Calculated properties

HSE06 predicts that Ge migration by the interstitial mechanism in SrTiO3 in I4/mcm (tetragonal, charge +4) has a three-dimensional migration energy of 0.91 eV.
HSE06 predicts that YMoN3 in No. 15 has a calculated widest DOS gap near the Fermi level EF of 3.012 eV and a calculated ε(lowest unoccupied) − ε(highest occupied) of 3.012 eV.
r2SCAN predicts that Sc4ZrIn5 in No. 123 has an EFG Vzz (Zr) of 5.16 ×10²¹ V/m², a Zr quadrupolar asymmetry parameter ηQ of 0.00, a magnitude of CQ(Zr) of 22.0 MHz and a highest Zr NQR frequency of 6.59 MHz.
r2SCAN gives Cu2C2N2SeS in No. 6 ((1,1) superlattice) a CBM effective mass of 1.74 m_e.
r2SCAN+U gives TlCu2O2 in No. 74 a magnitude of ms(O) with SOC of 0.16 Bohr magnetons.
r2SCAN+rVV10 predicts that BaEr2Se4 in No. 62 has an rms vibrational amplitude of barium along a single axis at T = 298 K of 0.096 Å, an rms vibrational amplitude of erbium along a single axis at T = 298 K of 0.089 Å and an rms vibrational amplitude of selenium along a single axis at T = 298 K of 0.091 Å.
HSE06 predicts that the (001) face of Cu2BeSiS4 in No. 121 (half a layer of Cu termination above 2 S, from the bulk band edges) has a surface electron affinity (EA) of 2.3 eV.
r2SCAN+rVV10 gives Cs6HI2Cl3 in No. 12 a distance to the convex hull of 67 meV atom⁻¹, an atomisation energy per atom of 2.91 eV/atom, a volumetric mass density of 3.53 g/cm3 and a DFT+SOC formation energy of -1.750 eV/atom.